r2SCAN meta-GGA run on Sr3Nb/ZrO2 gate stack (remark: a learned potential made the glass) finished: work function of the parted electrode = 2.74 eV
r2SCAN+rVV10 run on AlTi4Te8 [#216] finished: density = 5.76 g/cm³
r2SCAN+U run on CoTcF6 [#148] finished: quadrupole coupling size (Tc) = 1.06 MHz, highest NQR line (Tc) = 0.176 MHz, field gradient Vzz (F) = 12.9 ×10²¹ V/m², field gradient's asymmetry (F) = 0.20
MACE-MPA-0 (machine-learned potential) run on TaNb7N4 [#156] finished: volume = 13.5 Å³ per atom
r2SCAN shifted to the HSE06 gap run on K2Rh3S4 [Fmmm] finished: refractive index at long wavelengths = 2.69, electronic permittivity = 7.21, refractive index at 589 nm = 3.06, birefringence at long wavelengths = 0.327, birefringence at 589 nm = 0.750, onset of direct absorption at 1 per μm = 1.77 eV
r2SCAN meta-GGA run on RuRh3In4 [#123] finished: mean interband ε2 from 800 to 2500 nm = 26
r2SCAN+U run on Mg30MnTiO32 [#123] finished: bulk modulus = 166 GPa
r2SCAN+rVV10 run on amorphous Si75H20C5 at 2.280 g/cm³ (remark: a learned potential made the glass; the alloy has partly unmixed; this method failed its lab check; its conductivities tend to be low) finished: Allen-Feldman thermal conductivity (600 K) = 0.682 W/(m K)
r2SCAN+rVV10 run on Fm-3m Pt(111) on P-3m1 BaMg2Sb2(0001) (remark: this method failed a lab check: work of separation) finished: work of separation = 2.28 J/m²
r2SCAN meta-GGA run on lead sesquioxide [#62] finished: bulk over shear modulus = 2.69, longitudinal sound speed = 4.29 km/s, transverse sound speed = 2.14 km/s, mean sound speed = 2.40 km/s, Debye temperature = 290 K, minimum lattice thermal conductivity = 0.78 W/(m K)
r2SCAN meta-GGA run on Y5Au2Bi [#140] finished: colour CIELAB (L*) = 71, colour CIELAB (a*) = 4, colour CIELAB (b*) = 8, colour CIELAB (C*) = 9
r2SCAN meta-GGA run on Ra2Os7O18 [#2] finished: formation energy = -1.45 eV per atom